Calculated properties

At the DFT-HSE06 level, Sr2BN2Br (R-3m) shows a volume of the unit cell (hexagonal axes, Z = 3) of 392.6 Å³.
At the PET-OMat-S (machine-learned potential) level, Dy$_2$CuO$_4$ (I4/mmm) shows a volume of the conventional unit cell of 175.7 Å³ and a number of formula units Z of 2.
According to DFT-HSE06, CdIn$_4$P$_4$Se (R3m) has a conventional cell volume (hexagonal axes, 30 atoms) of 788.4 Å³.
According to DFT-r2SCAN, Pd$_3$TlH (Pm$\bar{3}$m) has a unit cell volume (5 atoms) of 68.50 Å³.
At the DFT (LDA) level, MoCr$_5$ (Cmmm) shows a volume of the conventional unit cell of 139.1 Å³ and a number of formula units Z of 2.
At the DFT-r2SCAN level, ZrTi2BC2 (Cmcm) shows a volume of the unit cell of 274.8 Å³, a number of formula units Z of 4 and a volume per atom of 11.45 Å³.
At the DFT-HSE06 level, Li3Al2(AsO4)3 (Ia-3d) shows a unit cell volume of 1618 Å³, a number of atoms in the cell of 160 and a volume per atom of 10.11 Å³.
According to DFT-r2SCAN, wurtzite ZnSe has a conventional cell volume (4 atoms) of 91.04 Å³.